First-principles data

Formula & Symmetry & Method & Result \\
\hline
GaP (gallium phosphide) & P63/mmc, No. 194 & r²SCAN+rVV10 & unit cell volume (4 atoms) 97.71 Å³ \\
HfPtS2Se2 & Imm2, No. 44 & PET-OMat-S (machine-learned potential) & unit cell volume 550.7 Å³; number of atoms in the cell 24; volume per atom 22.95 Å³ \\
Bi3Se4 (bismuth selenide) & R-3m, No. 166 & rev-vdW-DF2 & unit cell volume (hexagonal axes) 611.7 Å³; number of formula units Z 3 \\
Ba3La2Al2O8(O2) & I4/mmm & r2SCAN & unit cell volume (34 atoms) 483.8 Å³ \\